DFT results

Calculations on amorphous Ta36Al35Hf29 oxide with r2SCAN+rVV10 (remark: a learned potential made the glass; this method failed its lab check; its conductivities tend to be low) yield a κ at 300 K in the Allen-Feldman model of 0.761 W/mK and a thermal diffusivity α at 300 K of 0.323 mm²/s.
Calculations on amorphous Ag0.1As0.17S0.73 with r2SCAN+rVV10 (remark: a learned potential made the glass; this method failed its lab check; its conductivities tend to be low) yield a κ at 300 K in the Allen-Feldman model of 0.185 W/mK and a thermal diffusivity α at 300 K of 0.121 mm²/s.
With r2SCAN+rVV10, we obtain for amorphous C63Si32H5 at 2.841 g/cm³ (remark: a learned potential made the glass; this method failed its lab check; its conductivities tend to be low) a κ at 300 K in the Allen-Feldman model of 1.27 W/mK and a thermal diffusivity α at 300 K of 0.598 mm²/s.
Calculations on amorphous In0.31Sn0.27Ga0.23Zn0.19O1.54 with r2SCAN+rVV10 (remark: a learned potential made the glass; this method failed its lab check; its conductivities tend to be low) yield a κ at 300 K in the Allen-Feldman model of 0.806 W/mK and a thermal diffusivity α at 300 K of 0.315 mm²/s.
With r2SCAN+rVV10, we obtain for amorphous Ge0.39P0.05Te0.56 (remark: a learned potential made the glass; this method failed its lab check; its conductivities tend to be low) a κ at 300 K in the Allen-Feldman model of 0.152 W/mK and a thermal diffusivity α at 300 K of 0.118 mm²/s.
With r2SCAN+rVV10, we obtain for amorphous Ge6Te59Se35 (remark: a learned potential made the glass; this method failed its lab check; its conductivities tend to be low) a κ at 300 K in the Allen-Feldman model of 0.135 W/mK and a thermal diffusivity α at 300 K of 0.114 mm²/s.
With r2SCAN+rVV10, we obtain for amorphous Ge0.12Si0.15Se0.73 (remark: a learned potential made the glass; this method failed its lab check; its conductivities tend to be low) a κ at 300 K in the Allen-Feldman model of 0.139 W/mK and a thermal diffusivity α at 300 K of 0.112 mm²/s.